Compound	Symmetry	System	Functional	Remark	Result
Sr2Sb2O2S3	C2/m	-	r2SCAN + SOC	-	energy separation of the spin-split valence bands 0.00 meV; coefficient α of the SOC-induced valence-band spin splitting 0.00 eV Å; spin splitting of the conduction band 0.00 meV; SOC-induced spin-splitting parameter α (conduction band) 0.00 eV Å
HfSn4S9Se	-	neutral S vacancy defect (site 9 of 9) in a sheet, 30-atom supercell	N12-SX	doubtful	valence band maximum below the vacuum level 5.91 eV
Ag2HgSnS4	I-4	-	r2SCAN+rVV10	-	shear modulus μ 11 GPa; modulus of elasticity 32 GPa
Bi6MoO12	R-3	-	r²SCAN	-	mh* (ab plane) 0.87 m₀; hole effective mass along the c axis 3.4 m₀
Ti2Al4C5	R-3m	-	r²SCAN	-	Drude plasma energy ħΩ_p 2.58 eV; √⟨v_F²⟩ 3.90 ×10⁵ m/s; ρ0 × λ 31.9 ×10⁻¹⁶ Ω m²; minimum unscreened plasma frequency 0.78 eV; maximum plasma energy ħω_p 3.11 eV; resistivity–mean free path product along the best axis 22.1 ×10⁻¹⁶ Ω m²
CdAl4Sb4Se	R3m	-	r²SCAN	-	hole conductivity effective mass (directional harmonic mean) 0.227 m₀
Rb4Re6S13	C2/c	-	r2SCAN+rVV10	-	average Bader volume of Rb 28.1 Å³; average Bader volume of Re 13.3 Å³; average Bader volume of S 27.3 Å³
ScMn2B6	Immm	-	r2SCAN + SOC	-	Sc orbital moment for magnetization along the c axis -0.002 μB; orbital moment per Sc atom (M ∥ a) 0.000 μB
MgHg2Te3	Cmc21	holes	HSE06 + SOC	-	thermoelectric power at room temperature and a carrier density of 1e+18 cm⁻³ 430 μV K⁻¹; thermoelectric power at room temperature and a carrier density of 1e+19 cm⁻³ 250 μV K⁻¹; thermoelectric power at room temperature and a carrier density of 1e+20 cm⁻³ 111 μV K⁻¹; thermoelectric power at room temperature and a carrier density of 1e+21 cm⁻³ 29 μV K⁻¹
La2ZnPtO6	P21/c	Eu on La's site	r2SCAN with HSE06 band edges	-	ZPL energy for hole capture by the -1 charge state 2.24 eV; relaxation energy for hole capture in charge state -1 0.37 eV; emission maximum assuming radiative hole capture by a center of charge -1 1.87 eV
NiGaTe2	I-42d	-	r2SCAN+rVV10	-	EFG Vzz (Ni) -1.28 ×10²¹ V/m²; η of the EFG at Ni 0.00; magnitude of e²qQ/h at the Ni site 5.03 MHz; highest Ni NQR frequency 2.51 MHz; EFG Vzz (Ga) 0.21 ×10²¹ V/m²; η of the EFG at Ga 0.00
Hf4Fe5Al	P4/mmm	-	r²SCAN	-	total spin magnetization with SOC 2.49 μB per formula unit
BaAcTiS4	P4/nmm	-	HSE	-	magnetization M 0.00 Bohr magnetons per atom
BaZrO3	I4/mcm	interstitial Zr	r2SCAN with HSE06 band edges	further charges may be stable	(0/-) acceptor level above the valence band 4.23 eV; (-/2-) double acceptor level above the valence band 4.50 eV
In2Se3	Cc	calculated at 600 K	r2SCAN+rVV10	-	phonon frequency below which 50% of the heat is carried 26 cm^-1; phonon frequency below which 90% of the heat is carried 65 cm^-1
BaAlGe	P-6m2	neutral Al vacancy defect, 24-atom supercell	GGA-PBEsol	-	mean outward relaxation of the nearest neighbours around the defect -0.102 Å; largest displacement magnitude among host-lattice atoms 0.130 Å
LaAlGa2O6	R-3	-	r²SCAN	-	hole conductivity effective mass (directional harmonic mean) 1.637 m₀
BaAsS2	P21/c	holes	HSE06 + SOC	-	thermoelectric power at 900 K and a carrier density of 1e+18 cm⁻³ 726 μV K⁻¹; thermoelectric power at 900 K and a carrier density of 1e+19 cm⁻³ 528 μV K⁻¹; thermoelectric power at 900 K and a carrier density of 1e+20 cm⁻³ 329 μV K⁻¹; thermoelectric power at 900 K and a carrier density of 1e+21 cm⁻³ 126 μV K⁻¹
Pd5AgGa	P4/mmm	-	r²SCAN	-	occupation n_4d per Pd atom 9.4; mean energy of the filled palladium 4d states measured from the Fermi level -2.28 eV; occupation n_4d per Ag atom 9.8; mean energy of the filled silver 4d states measured from the Fermi level -4.27 eV; occupation n_4s per Ga atom 1.2; mean energy of the filled gallium 4s states measured from the Fermi level -6.96 eV
CdAsBr	P2_1/m	-	HSE06+D3(BJ)	doubtful	computed band gap Eg 0.86 eV
Zr3Cu4Ge2	P-62m	-	r²SCAN	-	critical temperature Tc (Coulomb pseudopotential μ* = 0.10) 0.00 K; critical temperature Tc (Coulomb pseudopotential μ* = 0.16) 0.00 K
Mg2B2O5	P-1	interstitial Mg	r2SCAN with HSE06 band edges	-	number of unpaired spins in charge state +2 0.00; number of unpaired spins in charge state +1 1; number of unpaired spins in charge state 0 0.00
Ti2Rh4Zn3	P-3m1	-	r²SCAN	-	ρ × λ (worst axis) 18.9 ×10⁻¹⁶ Ω m²
Y2VO5	P2_12_12_1	-	r2SCAN+U	-	percentage lattice strain Δa/a at 1% volume dilatation 0.18; percent change in lattice parameter b per 1% change in volume 0.44; per cent change in c-axis length for a unit-cell volume change of 1 per cent 0.38